DFT results

- Hf3Ge2 in P4/mbm: r2SCAN meta-GGA calculated density 12.06 g/cc, energy relative to competing phases -15 meV atom⁻¹, cohesive energy (E$_{coh}$) 6.13 eV atom⁻¹, DOS at E$_{F}$ 0.61 per eV per atom
- hexagonal ThIrCu in P$\bar{6}$m2: r2SCAN+rVV10 calculated density 13.53 g/cc, energy relative to competing phases 189 meV atom⁻¹, cohesive energy (E$_{coh}$) 6.57 eV atom⁻¹, DOS at E$_{F}$ 0.55 per eV per atom
- orthorhombic AgSrI in Pnma: r2SCAN meta-GGA calculated density 5.40 g/cc, energy relative to competing phases 216 meV atom⁻¹, cohesive energy (E$_{coh}$) 2.88 eV atom⁻¹
- CaIrSb in F-43m: r2SCAN meta-GGA calculated density 8.46 g/cc, energy relative to competing phases 281 meV atom⁻¹, cohesive energy (E$_{coh}$) 4.42 eV atom⁻¹, DOS at E$_{F}$ 0.88 per eV per atom
- orthorhombic BeB$_{2}$ (beryllium diboride) in Fmm2: r2SCAN meta-GGA calculated density 2.22 g/cc, energy relative to competing phases 79 meV atom⁻¹, cohesive energy (E$_{coh}$) 5.42 eV atom⁻¹, DOS at E$_{F}$ 0.09 per eV per atom [measured: BeB2 (hexagonal, P6/mmm): density 2.42 g/cm³ (theoretical density)]
- triclinic Cu$_{2}$As$_{3}$P in P$\bar{1}$: r2SCAN meta-GGA calculated density 5.74 g/cc, cohesive energy (E$_{coh}$) 3.32 eV atom⁻¹
- Y2(CN2)3 in C2/m: GGA-PBE calculated density 2.69 g/cc, energy relative to competing phases 7 meV atom⁻¹, cohesive energy (E$_{coh}$) 6.57 eV atom⁻¹
- cubic NbPdSn in F$\bar{4}$3m: GGA-PBEsol calculated density 8.88 g/cc, DOS at E$_{F}$ 1.66 per eV per atom